Simulation summary

Formula, Symmetry, Case, Method, Remark, Result
K2LiAlH6, R-3m, "interstitial K, in equilibrium with the phases into which the crystal would decompose", r2SCAN with HSE06 band edges, -, defect formation energy of the +1 charge state for EF at the valence band edge 0.48 eV; defect formation energy of the 0 charge state for EF at the valence band edge 4.07 eV
AgZn2InTe4, I-42m, "point defect In_Zn, growth conditions giving the lowest defect formation energy", r2SCAN+rVV10 with HSE06 band edges, further charges may be stable, defect formation energy of the +1 charge state for EF at the valence band edge -0.48 eV; defect formation energy of the -1 charge state for EF at the valence band edge 2.74 eV